Calculations on the Y-Pt-Zn compound Y3PtZn2 (space group P-3m1) with r2SCAN meta-GGA yield a cell volume V of 131.6 Å³ and a number of atoms in the cell of 6.
Calculations on SnPb4Ge5 (tin lead germanide) (space group Imm2) with SCAN yield a cell volume of 623.4 Å³ and a number of formula units Z of 2.
Calculations on Bi1 Ge1 S4 Sb1 (space group Cm) with rev-vdW-DF2 yield a unit cell volume (28 atoms) of 670.3 Å³ and a volume per atom of 23.94 Å³.
Calculations on Co3Te8 (space group R-3) with r²SCAN+rVV10 yield a conventional cell volume (hexagonal axes) of 758.0 Å³, a number of atoms in the cell of 33 and a volume per atom of 22.97 Å³.